Simulation summary

ZrO2 (Pbcn), O vacancy; the study of a defect in HSE06 (with r²SCAN's lattice and size correction); HSE06 donor ionization energy: 1.68 eV; acceptor transition level of the defect above the valence band maximum (HSE06): 5.34 eV; energy distance from the anion vacancy's deepest charge transition level to the closer band edge with the HSE06 hybrid functional: 2.14 eV
fergusonite yttrium orthoniobate, Mn replacing Nb; the study of a defect in HSE06 (with r²SCAN's lattice and size correction); HSE06 donor ionization energy: 4.54 eV; acceptor transition level of the defect above the valence band maximum (HSE06): 2.06 eV; distance of the deepest charge transition level from the closer band edge, calculated with HSE06: 2.60 eV